Crystal	Symmetry	System	Method	Remark	Result
monoclinic InGa₃P₂As₂	Pm	constrained to the InGa₃P₂Sb₂ lattice	GGA-PBEsol	-	lowest optical phonon at the zone centre (negative if imaginary) 52.19 cm⁻¹
Y3Ni2Ag	P4/mmm	-	r2SCAN meta-GGA	-	lowest optical phonon at the zone centre (negative if imaginary) 55.58 cm⁻¹
hexagonal Ca₃CuAl₃Si₂	P6̄2m	-	GGA-PBEsol	-	lowest optical phonon at the zone centre (negative if imaginary) 128.8 cm⁻¹; resistivity from phonons at 300 K (in the basal plane) 43.62 μΩ cm; resistivity from phonons at 300 K (along c) 46.87 μΩ cm; electron-phonon coupling constant λ 0.292; electrons' mean free path at 300 K 9.697 nm
monoclinic Br₂ICl	C2/m	-	HSE06+D3	-	lowest optical phonon at the zone centre (negative if imaginary) -78.58 cm⁻¹
TlMgYCl6	P312	-	PET-OMat-S (machine-learned potential)	-	lowest optical phonon at the zone centre (negative if imaginary) 33.40 cm⁻¹
orthorhombic barium disulfide (BaS₂)	Immm	(010) in-plane biaxial strain of +3.6%	MACE-MPA-0+D3(BJ) (machine-learned potential)	-	lowest optical phonon at the zone centre (negative if imaginary) 50.15 cm⁻¹
cubic TiVO₃	Pm3̄m	-	PET-OMat-S (machine-learned potential)	not the ground state	lowest optical phonon at the zone centre (negative if imaginary) -196.3 cm⁻¹
ScPtZn	I4mm	-	GGA-PBEsol	-	lowest optical phonon at the zone centre (negative if imaginary) 119.2 cm⁻¹
trigonal Cd₆S₄SeTe	P3m1	-	PET-OMat-S (machine-learned potential)	-	lowest optical phonon at the zone centre (negative if imaginary) 20.73 cm⁻¹
NiSi2	Fm-3m	+1% uniaxial strain along [110]	GFN1-xTB (tight binding)	-	lowest optical phonon at the zone centre (negative if imaginary) 170.2 cm⁻¹
tetragonal TiMo₇	P4/mmm	-	GGA-PBEsol	-	lowest optical phonon at the zone centre (negative if imaginary) 155.9 cm⁻¹
tetragonal V₇Cr	I4/mmm	(001) in-plane biaxial strain of +1.5%	r2SCAN meta-GGA	-	lowest optical phonon at the zone centre (negative if imaginary) 145.1 cm⁻¹
W2TaMo3	P2/m	-	EAM (force field)	-	lowest optical phonon at the zone centre (negative if imaginary) 95.45 cm⁻¹
tetragonal PdNi₂Tl	P4/mmm	-	MACE-MPA-0 (machine-learned potential)	-	lowest optical phonon at the zone centre (negative if imaginary) 73.24 cm⁻¹
orthorhombic Cd₂HgZnSe₃S	Pmm2	(001) in-plane biaxial strain of +2.4%	r2SCAN meta-GGA	-	lowest optical phonon at the zone centre (negative if imaginary) 27.35 cm⁻¹
LiScNiSi	F-43m	+1.2% biaxial strain in the (001) plane	HSE06 hybrid DFT	-	lowest optical phonon at the zone centre (negative if imaginary) 204.0 cm⁻¹